1. Sr2FeGe2O7 [P21212]: DFT-HSE06 max. abs. magnetic moment per Fe atom (within atomic spheres) 3.33 μB
2. Mn3Zn on amorphous HfO2: DFT-r2SCAN (remark: a learned potential made the glass; this method failed a lab check: effective work function on HfO₂) effective work function 3.89 eV